Computed values

Calculations on Mn3Co3Si2 (space group R3m) with PBEsol yield a ρ_a(300 K) of 140 μΩ·cm and a c-axis resistivity at 300 K of 200 μΩ·cm. Calculations on Sc4Sn2CN (space group P-3m1) with r2SCAN yield a ρ_a(300 K) of 16 μΩ·cm and a c-axis resistivity at 300 K of 300 μΩ·cm. With r2SCAN, we obtain for LaAl2Ge2 (space group P-3m1) a ρ_a(300 K) of 18 μΩ·cm and a c-axis resistivity at 300 K of 110 μΩ·cm. Calculations on perovskite CaFeO3 (space group Pnma) with PBEsol yield a ρ_a(300 K) of 33 μΩ·cm, a ρ (I ∥ b) at 300 K of 32 μΩ·cm and a c-axis resistivity at 300 K of 34 μΩ·cm. Calculations on Pd5Cu4 (space group I4/mmm) with r2SCAN yield a ρ_a(300 K) of 5.2 μΩ·cm and a c-axis resistivity at 300 K of 5.2 μΩ·cm. With PBEsol with spin–orbit coupling, we obtain for BaPdSn3 (space group I4mm) a ρ_a(300 K) of 18 μΩ·cm and a c-axis resistivity at 300 K of 27 μΩ·cm. Calculations on HoCd3 (space group Cmcm) with r2SCAN yield a ρ_a(300 K) of 26 μΩ·cm, a ρ (I ∥ b) at 300 K of 18 μΩ·cm and a c-axis resistivity at 300 K of 15 μΩ·cm.